Calculated properties

With DFT-HSE06, we obtain for Co2In3MnS8 (space group R-3m) (remark: another spin order may be lower) a net moment of 10.00 μB/formula unit.
With DFT-r2SCAN, we obtain for Br2Cl4Cs2Ir (space group No. 139) (remark: another spin order may be lower) a magnetic moment of 1.00 μB per formula unit.
Calculations on Ca2Ge2MnRu (space group No. 115) with DFT-r2SCAN yield a magnetic moment per formula unit of 0.00 μB.
With DFT-r2SCAN, we obtain for defect chalcopyrite HgIn2Te4 (space group I-4) a total magnetic moment per formula unit of 0.00 μB.
With RPBE, we obtain for gillespite (BaFeO10Si4) a total magnetic moment of 4.0 μB per formula unit.
Calculations on BiScTe3 (space group R3m) with r2SCAN+rVV10 yield a total magnetic moment per formula unit of 0.00 μB.
Calculations on B5BeGdMo2 (space group No. 194) with DFT-r2SCAN yield a magnetic moment per formula unit of 0.00 μB.
Calculations on Mg3O4Zn (space group No. 221) with DFT-HSE06 yield a magnetic moment of 0.00 μB per formula unit.